{"compound": "(112)-oriented Nb1 Ni1 Pt2 surface", "space_group": "I4/mmm", "method": "RPBE", "RPBE ΔE_ads(*H) [eV]": -0.36}
{"compound": "dhcp FeH", "experiment": "FeH (ε' (double hcp), P63/mmc): saturation moment per atom 1.1 μB (0 K, approximate, x about 1)", "method": "r2SCAN", "saturation magnetic polarisation Js [T]": 2.20, "spin polarization ratio at the Fermi level [%]": -66}
{"compound": "Ir1 Sn2", "space_group": "Cmce", "method": "r2SCAN", "Ir 5d electron count per atom (filled states)": 8.2, "centroid of the occupied Ir 5d PDOS (EF = 0) [eV]": -2.85, "Sn 5s electron count per atom (filled states)": 1.4, "centroid of the occupied Sn 5s PDOS (EF = 0) [eV]": -7.73, "Sn 5p electron count per atom (filled states)": 2.5, "centroid of the occupied Sn 5p PDOS (EF = 0) [eV]": -3.84}
{"compound": "C3 Hf4", "space_group": "R3̄m", "method": "r2SCAN", "calculated electronic band gap [eV]": 0.00}